Computed values

ordered Ge0.75Si0.25 (P21/m, no. 11), neutral silicon antisite on the germanium site (site 1 of 3), +2% biaxial epitaxial strain on (001), i.e. {10-10} of the hexagonal parent, 32-atom simulation cell, germanium-rich environment
functional: MACE-MPA-0 (machine-learned potential)
defect formation energy: 0.06 eV

Ti2NbMo5 (I4/mmm, no. 139), neutral molybdenum-site vacancy (next to 2 Mo, 2 Nb and 4 Ti), pure-element reservoirs, 32-atom supercell
functional: AM05
remark: doubtful: it includes the strain energy of another functional's geometry
defect formation energy: 3.12 eV

Pt3Al (I4/mcm, no. 140), neutral platinum-site vacancy, 8h site at (0.21, 0.71, 0), Pt-rich conditions
functional: r2SCAN
defect formation energy: 1.45 eV

MgZn2O3 (Cc, no. 9), neutral oxygen-site vacancy, under O-rich growth conditions, 4a site at x = 0.37, y = 0.08, z = 0.13
functional: r2SCAN
defect formation energy: 4.57 eV

ordered ZrPdAgIn0.5Al0.5 (P-4m2, no. 115), neutral aluminum antisite on the indium site, pure-element reservoirs, 32-atom supercell
functional: r2SCAN
defect formation energy: -0.12 eV

ScPd6Bi (P4/mmm), neutral Pd vacancy, Pd-rich
functional: r2SCAN
defect formation energy: 0.78 eV

HfTi9Ge6 (P312), neutral Ti vacancy (site 4 of 4), 32-atom cell, from the pure elements
functional: optB86b-vdW
remark: doubtful: it includes the strain energy of another functional's geometry
defect formation energy: 2.26 eV

Ga4Al2N5P (Cm, no. 8), neutral gallium-site vacancy (site 3 of 4), pure-element reservoirs, 36-atom supercell
functional: PET-OMat-S (machine-learned potential)
defect formation energy: 4.16 eV

Si4C3Ge (Amm2), neutral Ge vacancy, 32-atom cell, from the pure elements
functional: r2SCAN
remark: doubtful
defect formation energy: -0.78 eV

Mg4PbP2As2 (P4/mmm, no. 123), neutral lead interstitial, pure-element reservoirs, 36-atom supercell
functional: LDA
remark: doubtful: it includes the strain energy of another functional's geometry
defect formation energy: 1.83 eV

BaCaZnTe3 (Cmcm, no. 63), neutral barium antisite on the calcium site, pure-element reservoirs, 36-atom supercell
functional: r2SCAN
defect formation energy: 0.10 eV

Ca2FeGaO6 (P21/c, no. 14), neutral oxygen-site vacancy, O-rich growth conditions
functional: r2SCAN+rVV10
defect formation energy: 1.68 eV

ordered In0.125Ga0.875P0.125Sb0.875 (Cm, no. 8), neutral antimony-site vacancy (site 1 of 7), pure-element reservoirs, 32-atom supercell
functional: r2SCAN+D3(BJ)
remark: doubtful: it includes the strain energy of another functional's geometry
defect formation energy: 2.79 eV

Ru4IrNiAl6 (P4mm, no. 99), neutral ruthenium-site vacancy (site 4 of 4), pure-element reservoirs, 48-atom supercell
functional: r2SCAN
defect formation energy: 1.50 eV

WNiP2 (P63/mmc, no. 194), neutral phosphorus-site vacancy, P-rich growth conditions
functional: r2SCAN
defect formation energy: 2.15 eV

ordered Si0.5Ge0.125Sn0.375 (Amm2, no. 38), neutral silicon-site vacancy (site 1 of 3), pure-element reservoirs, 32-atom supercell
functional: r2SCAN
remark: doubtful: it includes the strain energy of another functional's geometry
defect formation energy: 1.56 eV

VRhAs (Pnma, no. 62), neutral arsenic-site vacancy, As-rich growth conditions
functional: r2SCAN
remark: ends as Rh on As's site beside a vacancy of Rh
defect formation energy: 3.37 eV

IrCo3Si2 (Pmc21, no. 26), neutral silicon antisite on the iridium site, pure-element reservoirs, 24-atom supercell
functional: PBEsol
defect formation energy: 0.33 eV

HfZrCS (P-3m1, no. 164), neutral sulfur antisite on the carbon site (next to 6 Zr), pure-element reservoirs, 32-atom supercell
functional: r2SCAN-L
remark: doubtful: it includes the strain energy of another functional's geometry
defect formation energy: 0.45 eV

cubic GaSb, neutral gallium-site vacancy, Ga-rich growth conditions
functional: r2SCAN+rVV10
defect formation energy: 2.01 eV

BaIrRhP2 (I-4m2, no. 119), neutral iridium-site vacancy, pure-element reservoirs, 25-atom supercell
functional: HSE06
remark: doubtful: it includes the strain energy of another functional's geometry
defect formation energy: 1.99 eV

Ba3InS4Cl (I4/mcm, no. 140), neutral lithium in an interstitial position, pure-element reservoirs, 36-atom supercell
functional: r2SCAN+D4
remark: doubtful: it includes the strain energy of another functional's geometry
defect formation energy: 0.65 eV

Sc4Pd2CuGa (R-3m, no. 166), neutral palladium antisite on the scandium site (8-fold site), pure-element reservoirs, 32-atom supercell
functional: PET-OMAD-S (machine-learned potential)
defect formation energy: 0.37 eV

Ba3Sr3Ca8 (P-1, no. 2), neutral strontium-site vacancy (next to 4 Ba, 6 Ca and 2 Sr), pure-element reservoirs, 28-atom supercell
functional: PET-OMAD-S (machine-learned potential)
defect formation energy: 0.77 eV